Computed values

LiAlS2 (R-3m); HSE06 hybrid DFT; unit cell volume (hexagonal axes) 188.7 Å³; number of atoms in the cell 12; volume per atom 15.72 Å³
KAgTe (P63/mmc); DFT (PBEsol); unit cell volume (6 atoms) 185.5 Å³
pyrite-type GeN2 (Pa-3); r2SCAN+D3(BJ); unit cell volume 101.5 Å³; number of atoms in the cell 12
SrTiO3 (Imma); r2SCAN meta-GGA; unit cell volume 238.4 Å³; number of atoms in the cell 20; volume per atom 11.92 Å³
GdLu3O6 (R3); DFT (PBE); unit cell volume (hexagonal axes, 30 atoms) 429.3 Å³
Mg4Pt2Ag (R-3m); r2SCAN meta-GGA; unit cell volume (hexagonal axes, 21 atoms) 378.0 Å³; volume per atom 18.00 Å³
Li12La3As7 (P1); r2SCAN meta-GGA; unit cell volume (Z = 2) 821.9 Å³
TiCuGeSi (P4/nmm); SevenNet-l3i5 (machine-learned potential); unit cell volume 116.5 Å³; number of atoms in the cell 8; volume per atom 14.57 Å³
Be2AsI (P-3m1); HSE06+D3; unit cell volume 160.2 Å³; number of formula units Z 2
CsRb2Cl3 (Immm); r2SCAN+rVV10; unit cell volume 447.0 Å³; number of formula units Z 2
BaAuSn (Imm2); rev-vdW-DF2; unit cell volume 361.9 Å³; number of formula units Z 4
Ti4InPbN2 (P-6m2); PET-MAD-S 1.6 (machine-learned potential); unit cell volume 119.0 Å³; number of formula units Z 1
NaLiCuPS4 (I-4); PET-OMAD-S+D3(BJ) (machine-learned potential) (remark: doubtful: it relaxed to a cell whose proportions differ from the given one's by over 8%); unit cell volume 287.5 Å³; number of atoms in the cell 16
Pt4Al3Ga (Im-3m); DFT (PBEsol); unit cell volume 230.5 Å³; number of formula units Z 2
zinc-blende TaN (F-43m); DFT-LDA; unit cell volume 102.1 Å³; number of formula units Z 4
RbLiOs2O8 (C2/m); r2SCAN meta-GGA; unit cell volume 404.4 Å³; number of formula units Z 2; volume per atom 16.85 Å³